Computed values

1. La2CoRu3 in R-3m: r2SCAN meta-GGA magnetic polarization J 0.089 T, spin polarization at EF -34 %
2. Y2Bi2O7 in Fd-3m: r2SCAN meta-GGA magnetic polarization J 0.058 T, spin polarization at EF 52 %
3. Ni2Rh4Zn in C2/m: r2SCAN meta-GGA magnetic polarization J 0.47 T, spin polarization at EF 2 %
4. YZrFe10 in Pmmm: r2SCAN meta-GGA magnetic polarization J 1.58 T, spin polarization at EF -45 %
5. ScPuF6 in Fm-3m: r2SCAN+U magnetic polarization J 0.36 T
6. Ni5Pt in Cm: r2SCAN meta-GGA magnetic polarization J 0.69 T, spin polarization at EF -74 %
7. VMnFeIr in F-43m: r2SCAN meta-GGA magnetic polarization J 1.11 T, spin polarization at EF 4 %
8. CrRh8Pt2 in C2/m: r2SCAN meta-GGA magnetic polarization J 0.017 T, spin polarization at EF 4 %
9. Ti5AgGa3 in P63/mcm: r2SCAN meta-GGA magnetic polarization J 0.11 T, spin polarization at EF -16 %
10. NaTlPuBr6 in P-31c: r2SCAN+U magnetic polarization J 0.14 T
11. TiVSe2I2 in Imm2: r2SCAN+rVV10 magnetic polarization J 0.22 T
12. Zr5Bi4 in I4/m: r2SCAN+rVV10 magnetic polarization J 0.13 T, spin polarization at EF -23 %
13. ZnNi5Se8 in F-43m: r2SCAN meta-GGA magnetic polarization J 0.097 T, spin polarization at EF 75 %
14. LaCuON in P4/nmm: r2SCAN meta-GGA magnetic polarization J 0.20 T, spin polarization at EF -97 %
15. perovskite MnVO3 in Pnma: r2SCAN meta-GGA magnetic polarization J 1.43 T, spin polarization at EF 100 %
16. KLiOsBr6 in P-31c: r2SCAN+rVV10 magnetic polarization J 0.085 T
17. HfZr3Mn8 in R3m: r2SCAN meta-GGA magnetic polarization J 0.28 T, spin polarization at EF 10 %
18. hexagonal VSi2: r2SCAN meta-GGA magnetic polarization J 0.060 T, spin polarization at EF 16 %
19. MoP2O7 in P21: r2SCAN+U magnetic polarization J 0.17 T